1. ordered W0.75Mo0.25N [Cm, No. 8]: PBEsol+DMFT electronic specific heat coefficient Cel/T 2.702 mJ/(mol K²)
2. Al4Co7Sn [P-3m1, No. 164]: PBEsol+DMFT electronic specific heat coefficient Cel/T 97.43 mJ/(mol K²)
3. Ba3Cu2O5 [Immm, No. 71]: PBEsol+DMFT electronic specific heat coefficient Cel/T 5.93 mJ/(mol K²)
4. N4NbTi2Zr [P4/mmm, No. 123]: PBEsol+DMFT electronic specific heat coefficient Cel/T 8.776 mJ/(mol K²)